## Al6PSb5 (Pmmm)
r2SCAN results
density of electronic states g(E) within roughly 0.4 eV on either side of the Fermi level: 0.457 states/eV per atom